First-principles data

Formula  Symmetry  Theory  E_form [eV per atom]
Mg3WO6  R-3  DFT (r2SCAN)  -2.75